r²SCAN+rVV10, for the best-conducting or the mean polarisation run on Be3TiN3 (P-6m2) finished: threshold energy for interband transitions to give ε″ = 1 (most conductive or averaged polarisation) = 1.75 eV
r²SCAN+rVV10, for the best-conducting or the mean polarisation run on KTh2Se6 (Immm) finished: threshold energy for interband transitions to give ε″ = 1 (most conductive or averaged polarisation) = 1.48 eV
r²SCAN, for the best-conducting or the mean polarisation run on K6HCl3 (R3m) finished: threshold energy for interband transitions to give ε″ = 1 (most conductive or averaged polarisation) = 4.93 eV, lowest plasmon energy ħω_p (highest-conductivity or averaged polarization) = 1.75 eV
r²SCAN+rVV10, for the best-conducting or the mean polarisation run on Ca2AcCu3O6 (C2/m) finished: threshold energy for interband transitions to give ε″ = 1 (most conductive or averaged polarisation) = 2.27 eV, lowest plasmon energy ħω_p (highest-conductivity or averaged polarization) = 1.97 eV